Calculated properties

Task: estimate the r²SCAN + SOC result for positive charge carriers (holes) in LuAlO$_3$ in Imma.
Answer: S at carrier concentration 1e+18 cm⁻³ and T = 300 K 688 μV/K, S at carrier concentration 1e+19 cm⁻³ and T = 300 K 490 μV/K, S at carrier concentration 1e+20 cm⁻³ and T = 300 K 294 μV/K and S at carrier concentration 1e+21 cm⁻³ and T = 300 K 110 μV/K

Q: What does HSE06 + SOC give for mobile holes (h⁺) in KZnCO3F in No. 188?
A: The S at carrier concentration 1e+18 cm⁻³ and T = 300 K is 750 μV/K, the S at carrier concentration 1e+19 cm⁻³ and T = 300 K is 551 μV/K, the S at carrier concentration 1e+20 cm⁻³ and T = 300 K is 354 μV/K and the S at carrier concentration 1e+21 cm⁻³ and T = 300 K is 170 μV/K.

Q: What does r²SCAN + SOC give for positive charge carriers (holes) in BaAl$_2$Sb$_2$O$_7$ in R32?
A: The S at carrier concentration 1e+18 cm⁻³ and T = 300 K is 605 μV/K, the S at carrier concentration 1e+19 cm⁻³ and T = 300 K is 408 μV/K, the S at carrier concentration 1e+20 cm⁻³ and T = 300 K is 221 μV/K and the S at carrier concentration 1e+21 cm⁻³ and T = 300 K is 91 μV/K.

Q: What does HSE06 + SOC give for electrons in Ba2CdUO6 in Fm-3m (remark: The electrons are so heavy that they may hop rather than move in bands, which the calculation assumes)?
A: The S at carrier concentration 1e+18 cm⁻³ and T = 300 K is -809 μV/K, the S at carrier concentration 1e+19 cm⁻³ and T = 300 K is -610 μV/K, the S at carrier concentration 1e+20 cm⁻³ and T = 300 K is -411 μV/K and the S at carrier concentration 1e+21 cm⁻³ and T = 300 K is -207 μV/K.

Q: What does r²SCAN + SOC give for electrons in Lu2WO6 in P2/c (remark: The electrons are so heavy that they may hop rather than move in bands, which the calculation assumes)?
A: The S at carrier concentration 1e+18 cm⁻³ and T = 300 K is -708 μV/K, the S at carrier concentration 1e+19 cm⁻³ and T = 300 K is -510 μV/K, the S at carrier concentration 1e+20 cm⁻³ and T = 300 K is -313 μV/K and the S at carrier concentration 1e+21 cm⁻³ and T = 300 K is -130 μV/K.

Task: estimate the r²SCAN + SOC result for positive charge carriers (holes) in zinc-blende ZnO (remark: The undoped crystal's own electrons and holes change the coefficient by 10 μV/K or more up to 10¹⁸ per cm³ at 900 K, and the second set's often at heavier doping and lower temperature too. Those values hang on the gap, and on giving electrons and holes the same relaxation time. r2SCAN usually makes a gap too narrow. HSE06 gives these bands a gap of 2.39 eV).
Answer: S at carrier concentration 1e+18 cm⁻³ and T = 300 K 662 μV/K, S at carrier concentration 1e+19 cm⁻³ and T = 300 K 465 μV/K, S at carrier concentration 1e+20 cm⁻³ and T = 300 K 275 μV/K and S at carrier concentration 1e+21 cm⁻³ and T = 300 K 111 μV/K

Q: What does r²SCAN + SOC give for electrons in Ca5Si3 in I4/mcm (remark: The undoped crystal's own electrons and holes change the coefficient by 10 μV/K or more up to 10²⁰ per cm³ at 300 K, up to 10²⁰ at 600 K and up to 10²¹ at 900 K, and the second set's often at heavier doping and lower temperature too. Those values, of which some even have their sign reversed, hang on the overlap, and on giving electrons and holes the same relaxation time. r2SCAN can close a real gap. HSE06 gives these bands no gap)?
A: The S at carrier concentration 1e+18 cm⁻³ and T = 300 K is 6 μV/K, the S at carrier concentration 1e+19 cm⁻³ and T = 300 K is 5 μV/K, the S at carrier concentration 1e+20 cm⁻³ and T = 300 K is -8 μV/K and the S at carrier concentration 1e+21 cm⁻³ and T = 300 K is -26 μV/K.

Task: estimate the HSE06 + SOC result for electrons in Ba3Sn2 in P43212.
Answer: S at carrier concentration 1e+18 cm⁻³ and T = 300 K -575 μV/K, S at carrier concentration 1e+19 cm⁻³ and T = 300 K -378 μV/K, S at carrier concentration 1e+20 cm⁻³ and T = 300 K -185 μV/K and S at carrier concentration 1e+21 cm⁻³ and T = 300 K -44 μV/K

Q: What does HSE06 + SOC give for conduction electrons in C$_2$H$_5$KN$_3$O$_4$PS in P$\bar{1}$?
A: The S at carrier concentration 1e+18 cm⁻³ and T = 300 K is -680 μV/K, the S at carrier concentration 1e+19 cm⁻³ and T = 300 K is -482 μV/K, the S at carrier concentration 1e+20 cm⁻³ and T = 300 K is -285 μV/K and the S at carrier concentration 1e+21 cm⁻³ and T = 300 K is -97 μV/K.

Task: estimate the r²SCAN + SOC result for conduction electrons in HoCuPb in P6$_3$mc (remark: The undoped crystal's own electrons and holes change the coefficient by 10 μV/K or more up to 10²¹ per cm³ at 300 K, up to 10²¹ at 600 K and up to 10²¹ at 900 K, and the second set's often at heavier doping and lower temperature too. Those values hang on the overlap, and on giving electrons and holes the same relaxation time. r2SCAN can close a real gap. In the DFT code and without spin-orbit coupling, HSE06 gives these bands no gap).
Answer: S at carrier concentration 1e+18 cm⁻³ and T = 300 K -15 μV/K, S at carrier concentration 1e+19 cm⁻³ and T = 300 K -15 μV/K, S at carrier concentration 1e+20 cm⁻³ and T = 300 K -15 μV/K and S at carrier concentration 1e+21 cm⁻³ and T = 300 K -14 μV/K

Task: estimate the r²SCAN + SOC result for positive charge carriers (holes) in MgBeSi$_2$P$_4$ in I$\bar{4}$.
Answer: S at carrier concentration 1e+18 cm⁻³ and T = 300 K 597 μV/K, S at carrier concentration 1e+19 cm⁻³ and T = 300 K 401 μV/K, S at carrier concentration 1e+20 cm⁻³ and T = 300 K 218 μV/K and S at carrier concentration 1e+21 cm⁻³ and T = 300 K 81 μV/K

Task: estimate the r²SCAN + SOC result for positive charge carriers (holes) in trigonal GeSb$_4$Te$_7$ (remark: The undoped crystal's own electrons and holes change the coefficient by 10 μV/K or more up to 10¹⁸ per cm³ at 300 K, up to 10¹⁹ at 600 K and up to 10²⁰ at 900 K, and the second set's often at heavier doping and lower temperature too. Those values hang on the gap, and on giving electrons and holes the same relaxation time. r2SCAN usually makes a gap too narrow. HSE06 gives these bands a gap of 0.10 eV).
Answer: S at carrier concentration 1e+19 cm⁻³ and T = 300 K 129 μV/K and S at carrier concentration 1e+20 cm⁻³ and T = 300 K 115 μV/K